We ran r2SCAN+rVV10 on As2Te3 (arsenic(III) telluride) in C2 and found that its unit-cell volume is 632.8 Å³, its number of atoms in the cell is 20 and its volume per atom is 31.64 Å³.
When Pb2OsO5(OH) in Cm is calculated with DFT-r2SCAN, the unit-cell volume is 274.8 Å³ and the number of atoms in the cell is 20.
We ran DFT-PBE on LiNiP in P4/nmm and found that its unit-cell volume (Z = 2) is 80.97 Å³.
We ran DFT (LDA) on WSn in I4/mmm and found that its unit-cell volume (Z = 4) is 159.2 Å³.